a-Al<sub>2</sub>O<sub>3</sub>-ZrO<sub>2</sub>-TiO<sub>2</sub> (30.6 mol% ZrO<sub>2</sub> and 8.1 mol% TiO<sub>2</sub>, balance Al<sub>2</sub>O<sub>3</sub>); r2SCAN+rVV10 (remark: a learned potential made the glass); harmonic c<sub>V</sub> at 100 K: 0.199 J/g·K; harmonic c<sub>V</sub> at 150 K: 0.348 J/g·K; harmonic c<sub>V</sub> at 200 K: 0.477 J/g·K; harmonic c<sub>V</sub> at 250 K: 0.581 J/g·K; harmonic c<sub>V</sub> at 300 K: 0.661 J/g·K; harmonic c<sub>V</sub> at 400 K: 0.771 J/g·K